DFT results

W₂Ru₅Al in Amm2 / r2SCAN+rVV10 / unit-cell volume (Z = 2): 224.5 Å³ / volume per atom: 14.03 Å³
SiO2 in I-4 / PET-OMat-S+D3(BJ) (machine-learned potential) / unit-cell volume: 378.7 Å³ / number of formula units Z: 8
Ta6NiRu5 in Immm / r²SCAN / unit-cell volume: 372.0 Å³ / number of atoms in the cell: 24
ScNi₂Si in P6₃/mmc / r²SCAN / unit-cell volume (Z = 2): 108.8 Å³ / volume per atom: 13.60 Å³